| formula | method | remark | result |
|---|---|---|---|
| Ca-terminated CaSnO3 (010) covered by Pb (111) | r²SCAN+rVV10 with HSE06 band edges | - | Schottky barrier height for electrons 0.81 eV |
| Rh2Si on AlGaN2(000-1) | r²SCAN with HSE06 band edges | this method failed its lab check | Schottky barrier height for electrons 2.02 eV; Schottky barrier height for holes 2.16 eV |
| Ni2Si/Si (110) Schottky contact, with Ti segregated at the interface | r²SCAN with HSE06 band edges | this method failed its lab check | Schottky barrier height for electrons 0.42 eV; Schottky barrier height for holes 0.70 eV |
| monolayer GeS/Ti (0001) interface | r²SCAN+rVV10 with HSE06 band edges | the sheet didn't stay whole; this method failed a lab check: a barrier's change between two contacts, against spectra | Schottky barrier height for electrons 1.391 eV; Schottky barrier height for holes 1.009 eV |
| Al0.8Sn0.2O1.6/GaN heterojunction | r²SCAN with hybrid band edges | a learned potential made the glass; this method failed a lab check: barrier for electrons | CBO (insulator minus the semiconductor) 0.823 eV |
| Ca (110) (Fm-3m)/Cu2SiSe3 (010) (Cc) Schottky contact | r²SCAN+rVV10 with HSE06 band edges | this method failed a lab check: a barrier's change between two metals on one substrate | Schottky barrier height for electrons 0.135 eV; Schottky barrier height for holes 1.28 eV |
| TaN on CdZnTe2(110) | r²SCAN with HSE06 band edges | this method failed a lab check: a barrier's change between two contacts on one III–V crystal; this method failed a lab check: a barrier's change between two nitrides or other such compounds on Si or Ge | Schottky barrier height for electrons 0.64 eV; Schottky barrier height for holes 0.83 eV |
| monolayer ZrS2 on Ru(10-10) | r²SCAN+rVV10 with HSE06 band edges | the sheet didn't stay whole; this method failed a lab check: a barrier's change between two contacts, against spectra | Schottky barrier height for electrons 0.733 eV; Schottky barrier height for holes 1.253 eV |
| PtGe on c-BN(001) | r²SCAN with HSE06 band edges | this method failed its lab check | Schottky barrier height for electrons 3.14 eV; Schottky barrier height for holes 2.64 eV |
| Cr3Si/Si (110) Schottky contact, with Zr segregated at the interface | r²SCAN with HSE06 band edges | this method failed its lab check | Schottky barrier height for electrons 0.34 eV; Schottky barrier height for holes 0.78 eV |
| Yb3Ge5/AlGaN2 (10-10) Schottky contact | r²SCAN with HSE06 band edges | this method failed its lab check | Schottky barrier height for electrons 1.45 eV; Schottky barrier height for holes 2.73 eV |
| amorphous AlTaO4 on InP | r²SCAN with hybrid band edges | a learned potential made the glass; this method failed its lab check | CBO (insulator minus the semiconductor) 2.459 eV; VBO (barrier for holes from the semiconductor into the insulator) 2.573 eV |
| Li2SiO3 (100) covered by Cd (0001) | r²SCAN+rVV10 with HSE06 band edges | - | Schottky barrier height for electrons 3.42 eV |
| BLaO3/GaSb heterojunction | r²SCAN with hybrid band edges | a learned potential made the glass; this method failed its lab check | CBO (insulator minus the semiconductor) 3.051 eV; VBO (barrier for holes from the semiconductor into the insulator) 3.205 eV |
| PtIn2 (111) (Fm-3m)/AlN (10-10) (P63mc) Schottky contact | r²SCAN+rVV10 with HSE06 band edges | this method failed a lab check: a barrier's change between two metals on one substrate | Schottky barrier height for electrons 2.87 eV; Schottky barrier height for holes 2.77 eV |
| monolayer ZrS3/IrTe2 interface | r²SCAN+rVV10 with HSE06 band edges | this method failed a lab check: a barrier's change between two contacts, against spectra | Schottky barrier height for electrons 0.406 eV; Schottky barrier height for holes 1.62 eV |
| Fm-3m Co(111) on Fm-3m Mg2Ge(111) | r²SCAN+rVV10 with HSE06 band edges | this method failed a lab check: a barrier's change between two metals on one substrate | Schottky barrier height for electrons -0.01 eV; Schottky barrier height for holes 0.43 eV |
| Na (100) (Im-3m)/Ge (110) (Fd-3m) Schottky contact, coincidence cell 4 | r²SCAN+rVV10 with HSE06 band edges | this method failed a lab check: a barrier's change between two metals on one substrate | Schottky barrier height for electrons 0.779 eV; Schottky barrier height for holes -0.108 eV |
| NbP (101) (I41md)/InF3 (01-12) (R-3c) Schottky contact | r²SCAN+rVV10 with HSE06 band edges | this method failed a lab check: a barrier's change between two metals on one substrate | Schottky barrier height for electrons 0.70 eV; Schottky barrier height for holes 5.74 eV |
| Cmcm YGe(111) on P-4m2 Ga2AsP(100) [zincblende (110)] | r²SCAN+rVV10 with HSE06 band edges | this method failed a lab check: a barrier's change between two metals on one substrate | Schottky barrier height for electrons 1.23 eV; Schottky barrier height for holes 0.532 eV |
| MnPd (110) (P4/mmm)/CaF2 (110) (Fm-3m) Schottky contact | r²SCAN+rVV10 with HSE06 band edges | this method failed a lab check: a barrier's change between two metals on one substrate | Schottky barrier height for electrons 2.98 eV; Schottky barrier height for holes 6.51 eV |
| LiF (001) covered by Mo (110) | r²SCAN+rVV10 with HSE06 band edges | - | Schottky barrier height for electrons 5.81 eV |
| Bi(0001) on YAlO3(010) (orthorhombic perovskite structure) | r²SCAN+rVV10 with HSE06 band edges | - | Schottky barrier height for electrons 3.84 eV |
| Fm-3m Rh2P(111) on P2/c LuTaO4(010) | r²SCAN+rVV10 with HSE06 band edges | this method failed a lab check: a barrier's change between two metals on one substrate | Schottky barrier height for electrons 1.10 eV; Schottky barrier height for holes 4.61 eV |